Simulation summary

We ran r2SCAN+rVV10 on Lu2MgOs [Fm-3m] and found that its total spin moment per formula unit is 0.00 μB.
When Ba3LuV4O12 [R-3m] is calculated with r2SCAN (remark: another spin order may be lower), the total spin moment per formula unit is 1.0 μB.
We ran mTASK on Cu5Ni4 [I4/mmm] (remark: other calculations of this phase find no net moment) and found that its total magnetic moment per formula unit is 2.23 μB.
When Ge6LiRh3 [P-3m1] is calculated with r2SCAN, the net magnetic moment per f.u. is 0.00 μB.
We ran r2SCAN on HTi6 [P-31m] and found that its magnetic moment per formula unit is 0.00 μB.
We ran r2SCANh on O32Sn7TeZn16 [C2/m] and found that its magnetic moment is 0.00 μB per formula unit.
We ran r2SCAN on B4InTi3 [P-6m2] and found that its net moment is 0.00 μB/formula unit.
We ran r2SCAN+U on BaFe(BO3)2 [P-1] and found that its magnetic moment is 0.00 μB per formula unit.
We ran r2SCAN on CoFeNi2 [P4mm] (remark: another spin order may be lower) and found that its magnetic moment is 6.07 μB/formula unit.
We ran r2SCAN on Cu2OTi3 [P4132] (remark: the magnetic order is undecided) and found that its net moment per formula unit is 0.00 μB.
We ran optB86b-vdW on CaLi6Te4 [P42/nmc] and found that its net magnetic moment is 0.00 μB/formula unit.
We ran SCAN+rVV10 on Cr2SbTe6 [P-31m] (remark: other calculations of this phase find no net moment) and found that its total magnetic moment is 4.85 μB per formula unit.
We ran HSEsol on Cd8Mg8SnTe32Zn15 [P-4] and found that its total magnetic moment per formula unit is 0.00 μB.
We ran vdW-DF-cx on Al3CuTi2 [R-3m] and found that its total spin moment per formula unit is 0.46 μB.
When O5Sr2Y2 [Pnma] is calculated with r2SCAN, the total spin moment is 0.00 μB/formula unit.
When Ge2Ni2Tb [I4/mmm] is calculated with r2SCAN (remark: 4f moments left out), the net magnetic moment is 0.00 μB per formula unit.